DFT results

Formula; Symmetry; Theory; Remark; Result
tetragonal zirconium titanium niobium antimonide (Zr2TiNbSb2); P-4m2, No. 115; GGA-PBEsol; -; "conventional cell volume 120.9 Å³; number of atoms in the cell 6; volume per atom 20.15 Å³"
tetragonal ThNBr; P4/nmm, No. 129; HSE06; doubtful: it relaxed to a cell whose proportions differ from the given one's by over 8%; "conventional cell volume 144.7 Å³; number of atoms in the cell 6"
monoclinic MgThIBr5; Cm, No. 8; HSE06+D3(BJ); -; conventional cell volume (Z = 2) 546.8 Å³
monoclinic ordered Sb2S1.5Te1.5; C2/m, No. 12; optB88-vdW; -; "conventional cell volume 614.0 Å³; number of atoms in the cell 20; volume per atom 30.70 Å³"
CdHg3S4; Amm2; GGA-PBEsol; -; "conventional cell volume 405.6 Å³; number of atoms in the cell 16"
cubic LiNbRhTl intermetallic; F-43m, No. 216; GGA-PBEsol; -; "conventional cell volume 251.8 Å³; number of formula units Z 4"
tetragonal LiCuZnSiS4; I-4, No. 82; HSE06; -; "conventional cell volume 301.9 Å³; number of atoms in the cell 16"
triclinic sodium lead vanadium fluoride (NaPb2VF8); P-1, No. 2; r²SCAN+U; -; "conventional cell volume 178.0 Å³; number of formula units Z 1"
monoclinic FeCoNi3 intermetallic; Cm, No. 8; HSE06; -; conventional cell volume (Z = 2) 114.2 Å³
orthorhombic yttrium silver platinum phosphide (Y2Ag3Pt3P2); Fmm2, No. 42; HSE06; -; conventional cell volume (40 atoms) 741.5 Å³
zinc-blende BP; -; PET-OMATPES (a learned potential that was trained on r²SCAN), at its own relaxed structure and not DFT's; -; "conventional cell volume 92.96 Å³; number of formula units Z 4"
Ba2Te2SeS; P1; vdW-DF; -; "conventional cell volume 236.8 Å³; number of atoms in the cell 6"
CsNaMnH6; F-43m; MACE-MPA-0 (machine-learned potential); -; "conventional cell volume (36 atoms) 608.5 Å³; volume per atom 16.90 Å³"
SrCaTi2O6; P4/mmm; SevenNet-l3i5 (machine-learned potential); -; conventional cell volume (10 atoms) 120.1 Å³
Co2Zn2GaSn; Amm2; GGA-PBEsol; -; "conventional cell volume 185.2 Å³; number of atoms in the cell 12"
Sr6Te2S3Se; C2; r²SCAN; -; "conventional cell volume (Z = 2) 754.7 Å³; volume per atom 31.45 Å³"
Fe2NiPd; P4/mmm; GGA-PBEsol; -; "conventional cell volume 48.05 Å³; number of formula units Z 1; volume per atom 12.01 Å³"
monoclinic In5Ga intermetallic; C2/m, No. 12; GGA-PBEsol; -; "conventional cell volume 292.1 Å³; number of formula units Z 2; volume per atom 24.34 Å³"
orthorhombic MnFePtNi9 intermetallic; Amm2, No. 38; SevenNet-0 (machine-learned potential); -; "conventional cell volume 274.1 Å³; number of atoms in the cell 24"
ScInSe2; R-3m; r²SCAN+rVV10; -; conventional cell volume (hexagonal axes, Z = 3) 300.1 Å³
3R-NbS2; R3m; r²SCAN+D3(BJ); -; conventional cell volume (hexagonal axes, 9 atoms) 174.2 Å³
monoclinic Ba2Sr2Au4As3P; C2, No. 5; HSE06; -; "conventional cell volume 624.8 Å³; number of formula units Z 2"
orthorhombic hafnium tin oxide (Hf3SnO8); Cmmm, No. 65; r²SCAN; -; "conventional cell volume (24 atoms) 257.0 Å³; volume per atom 10.71 Å³"
triclinic RePCl9; P-1, No. 2; r²SCAN+rVV10; -; "conventional cell volume (22 atoms) 544.9 Å³; volume per atom 24.77 Å³"